Calculated properties

Within PBE+D3(BJ), rhombohedral InB₅N₆ [R32, No. 155] is found to have a unit cell volume (hexagonal axes, Z = 3) of 362.7 Å³. hexagonal tin silicide (Sn₃Si) [P-6m2, No. 187] was studied in PET-MAD-S 1.6 (machine-learned potential), where its unit cell volume equals 250.6 Å³ and its number of formula units Z equals 2. Within PBEsol, tetragonal HfSiGe₂ [P-4m2, No. 115] is found to have a unit cell volume (Z = 1) of 96.86 Å³ and a volume per atom of 24.21 Å³. rhombohedral chromium trifluoride [R-3c, No. 167] was studied in BEEF-vdW, where its unit cell volume (hexagonal axes) equals 301.4 Å³ and its number of formula units Z equals 6. Within r2SCAN, Ti3RuSe6 [R-3] is found to have a unit cell volume (hexagonal axes, Z = 3) of 589.8 Å³ and a volume per atom of 19.66 Å³. Within MACE-MPA-0 (machine-learned potential), rock-salt tin(II) sulfide [Fm-3m, No. 225] is found to have a unit cell volume (Z = 4) of 201.1 Å³ and a volume per atom of 25.14 Å³. C24H24CuN6O8S2 [P-1] was studied in r2SCAN+rVV10, where its unit cell volume equals 581.1 Å³ and its number of atoms in the cell equals 65. Within HSE06, B1 barium monoselenide is found to have a unit cell volume of 292.1 Å³ and a number of atoms in the cell of 8. Within r2SCAN, Be2Hg2SeS3 [Pm] is found to have a unit cell volume of 161.5 Å³ and a number of formula units Z of 1. tetragonal WK₂OCl₅ [I4mm, No. 107] was studied in HSE06, where its unit cell volume (18 atoms) equals 478.7 Å³. Pt5Hg4 [I4/mmm] was studied in r2SCAN, where its unit cell volume equals 312.5 Å³, its number of atoms in the cell equals 18 and its volume per atom equals 17.36 Å³. orthorhombic ordered Sr₂Si₀.₅Ge₀.₅O₄ [Cmmm, No. 65] was studied in MACE-MPA-0 (machine-learned potential), where its unit cell volume equals 361.2 Å³ and its number of atoms in the cell equals 28. Within r2SCAN, orthorhombic LaY₃Ga₂ intermetallic [Pmc2₁, No. 26] is found to have a unit cell volume of 336.2 Å³ and a number of atoms in the cell of 12. Within PBEsol, orthorhombic Sn₃SiO₈ [Cmmm, No. 65] is found to have a unit cell volume of 264.4 Å³ and a number of formula units Z of 2. Sb2Te3 [I41md] was studied in PET-OMat-S (machine-learned potential), where its unit cell volume (Z = 4) equals 765.3 Å³. AgNiP [P4/nmm] was studied in PBEsol, where its unit cell volume (6 atoms) equals 82.97 Å³ and its volume per atom equals 13.83 Å³. tetragonal Al₂In₂PbSrTe₈ [P422, No. 89] was studied in r2SCAN, where its unit cell volume (Z = 1) equals 493.5 Å³. Within r2SCAN, rhombohedral caesium iodate [R3m, No. 160] is found to have a unit cell volume (hexagonal axes, 15 atoms) of 309.2 Å³ and a volume per atom of 20.61 Å³. Within PBEsol, HfZrTiNi4AsP3 [Pm] is found to have a unit cell volume (11 atoms) of 154.6 Å³. Within LDA, hexagonal ordered Sn₀.₅Ge₀.₅N [P6₃/mmc, No. 194] is found to have a unit cell volume (8 atoms) of 105.1 Å³ and a volume per atom of 13.14 Å³. Zn5S2SeTe2 [R3m] was studied in PBEsol, where its unit cell volume (hexagonal axes) equals 696.0 Å³ and its number of formula units Z equals 3. Within r2SCAN, LuCuO3 [Pbcm] is found to have a unit cell volume (20 atoms) of 232.9 Å³. trigonal HfCaN₂O₈ [P-3, No. 147] was studied in HSE06, where its unit cell volume equals 131.8 Å³ and its number of atoms in the cell equals 12. Within PET-MAD-S 1.6 (machine-learned potential), tetragonal Rb₅PCl₂ [P4/mmm, No. 123] is found to have a unit cell volume (8 atoms) of 444.3 Å³. trigonal La₄BaSi₃O₁₃ [P-3, No. 147] was studied in r2SCAN, where its unit cell volume equals 608.2 Å³ and its number of formula units Z equals 2. tetragonal gold gallium selenide (AuGaSe₂) [P4₂/m, No. 84] was studied in r2SCAN, where its unit cell volume equals 246.2 Å³ and its number of atoms in the cell equals 8. Within optB88-vdW, CaPdGa2Ge [I4mm] is found to have a unit cell volume (10 atoms) of 201.0 Å³ and a volume per atom of 20.10 Å³. Within SevenNet-l3i5+D3(BJ) (machine-learned potential), CdInAlO4 [R3m] is found to have a unit cell volume (hexagonal axes, Z = 3) of 262.2 Å³ and a volume per atom of 12.49 Å³. Within r2SCAN+U, monoclinic UNa₃I₂Br₆ [C2/m, No. 12] is found to have a unit cell volume (Z = 2) of 854.9 Å³. monoclinic Nb₄CN₃ [P2/m, No. 10] was studied in HSE12, where its unit cell volume equals 84.10 Å³ and its number of formula units Z equals 1. Within PET-MAD-S 1.6 (machine-learned potential), rhombohedral Hg₂IrCu₃ intermetallic [R-3m, No. 166] is found to have a unit cell volume (hexagonal axes) of 271.6 Å³ and a number of atoms in the cell of 18. Within r2SCAN, monoclinic barium strontium tin selenide (BaSr₂SnSe₄) [Cm, No. 8] is found to have a unit cell volume of 1038 Å³ and a number of formula units Z of 4.